Simulation summary

AgSc(CO₃)₂ (C2/c) by DFT (r2SCAN) => electric field gradient Vzz at Ag -14.3 ×10²¹ V/m², electric field gradient asymmetry η at the silver nucleus 0.49, electric field gradient Vzz at Sc 1.79 ×10²¹ V/m², electric field gradient asymmetry η at the scandium nucleus 0.51, absolute value of eQV_zz/h at the scandium nucleus 9.53 MHz, Sc NQR frequency ν_NQR (highest line) 1.99 MHz
CuSn₂TeS₃ (R3̄m) by r2SCAN+rVV10 => electric field gradient Vzz at Cu 6.33 ×10²¹ V/m², electric field gradient asymmetry η at the copper nucleus 0.00, absolute value of eQV_zz/h at the copper nucleus 33.7 MHz, Cu NQR frequency ν_NQR (highest line) 16.8 MHz, electric field gradient Vzz at Te 1.97 ×10²¹ V/m², electric field gradient asymmetry η at the tellurium nucleus 0.00
Na₂CuP₂O₇ (P2₁/c) by r2SCAN+U => electric field gradient Vzz at Cu -16.0 ×10²¹ V/m², electric field gradient asymmetry η at the copper nucleus 0.45, absolute value of eQV_zz/h at the copper nucleus 85.3 MHz, Cu NQR frequency ν_NQR (highest line) 44.1 MHz
Ba₂La₂NiTe₂O₁₂ (R3̄) by r2SCAN+U => electric field gradient Vzz at Te 4.58 ×10²¹ V/m², electric field gradient asymmetry η at the tellurium nucleus 0.02
Cs₂RbAcBr₆ (P2₁/c) by r2SCAN+rVV10 => electric field gradient Vzz at Cs -2.91 ×10²¹ V/m², electric field gradient asymmetry η at the cesium nucleus 0.53, absolute value of eQV_zz/h at the cesium nucleus 0.242 MHz, Cs NQR frequency ν_NQR (highest line) 0.050 MHz, electric field gradient Vzz at Rb 1.73 ×10²¹ V/m², electric field gradient asymmetry η at the rubidium nucleus 0.22
Y3ScO (Pm-3m) by DFT (r2SCAN) => electric field gradient Vzz at O -0.65 ×10²¹ V/m², electric field gradient asymmetry η at the oxygen nucleus 0.00, absolute value of eQV_zz/h at the oxygen nucleus 0.403 MHz, O NQR frequency ν_NQR (highest line) 0.121 MHz
C₁₀H₉BrN₂O₃ (P1̄) by r2SCAN+rVV10 => electric field gradient Vzz at Br 74.7 ×10²¹ V/m², electric field gradient asymmetry η at the bromine nucleus 0.09, absolute value of eQV_zz/h at the bromine nucleus 558 MHz, Br NQR frequency ν_NQR (highest line) 279 MHz
BaCa₂Ga₂Al₂ (R3̄m) by DFT (r2SCAN) => electric field gradient Vzz at Ba -3.76 ×10²¹ V/m², electric field gradient asymmetry η at the barium nucleus 0.00, absolute value of eQV_zz/h at the barium nucleus 21.5 MHz, Ba NQR frequency ν_NQR (highest line) 10.7 MHz, electric field gradient Vzz at Ca 2.01 ×10²¹ V/m², electric field gradient asymmetry η at the calcium nucleus 0.00
FeCo2GaN (P4/mmm) by DFT (r2SCAN) => electric field gradient Vzz at Ga 1.20 ×10²¹ V/m², electric field gradient asymmetry η at the gallium nucleus 0.00, absolute value of eQV_zz/h at the gallium nucleus 4.94 MHz, Ga NQR frequency ν_NQR (highest line) 2.47 MHz, electric field gradient Vzz at N 0.14 ×10²¹ V/m², electric field gradient asymmetry η at the nitrogen nucleus 0.00
La₈RuAu₂ (C2/m) by DFT (r2SCAN) => electric field gradient Vzz at Ru 13.7 ×10²¹ V/m², electric field gradient asymmetry η at the ruthenium nucleus 0.79, absolute value of eQV_zz/h at the ruthenium nucleus 152 MHz, Ru NQR frequency ν_NQR (highest line) 41.6 MHz
Ti5MoZn2 (I4/mmm) by DFT (r2SCAN) => electric field gradient Vzz at Mo 7.74 ×10²¹ V/m², electric field gradient asymmetry η at the molybdenum nucleus 0.00, absolute value of eQV_zz/h at the molybdenum nucleus 4.12 MHz, Mo NQR frequency ν_NQR (highest line) 1.24 MHz, electric field gradient Vzz at Zn -3.64 ×10²¹ V/m², electric field gradient asymmetry η at the zinc nucleus 0.00
Cu₂BeSiS₄ (I4̄2m) by DFT (r2SCAN) => electric field gradient Vzz at Cu -2.98 ×10²¹ V/m², electric field gradient asymmetry η at the copper nucleus 0.00, absolute value of eQV_zz/h at the copper nucleus 15.9 MHz, Cu NQR frequency ν_NQR (highest line) 7.93 MHz, electric field gradient Vzz at Be 0.147 ×10²¹ V/m², electric field gradient asymmetry η at the beryllium nucleus 0.00
stringhamite (CaCuSiO₄·H₂O) by r2SCAN+U => electric field gradient Vzz at Ca 1.33 ×10²¹ V/m², electric field gradient asymmetry η at the calcium nucleus 0.17, absolute value of eQV_zz/h at the calcium nucleus 1.31 MHz, Ca NQR frequency ν_NQR (highest line) 0.281 MHz, electric field gradient Vzz at Si 1.57 ×10²¹ V/m², electric field gradient asymmetry η at the silicon nucleus 0.66
K₃BiAs₆Se₁₂ (P3̄) by r2SCAN+rVV10 => electric field gradient Vzz at Bi -1.28 ×10²¹ V/m², electric field gradient asymmetry η at the bismuth nucleus 0.00, absolute value of eQV_zz/h at the bismuth nucleus 13.1 MHz, Bi NQR frequency ν_NQR (highest line) 2.18 MHz, electric field gradient Vzz at As -16.2 ×10²¹ V/m², electric field gradient asymmetry η at the arsenic nucleus 0.20
La(BF₄)₃ (P6₃/m) by DFT (r2SCAN) => electric field gradient Vzz at La -5.15 ×10²¹ V/m², electric field gradient asymmetry η at the lanthanum nucleus 0.00, absolute value of eQV_zz/h at the lanthanum nucleus 25.7 MHz, La NQR frequency ν_NQR (highest line) 5.50 MHz, electric field gradient Vzz at B -0.98 ×10²¹ V/m², electric field gradient asymmetry η at the boron nucleus 0.04
Tl₃NbS₄ (P1̄) by r2SCAN+rVV10 => electric field gradient Vzz at Nb -2.61 ×10²¹ V/m², electric field gradient asymmetry η at the niobium nucleus 0.07, absolute value of eQV_zz/h at the niobium nucleus 20.2 MHz, Nb NQR frequency ν_NQR (highest line) 3.36 MHz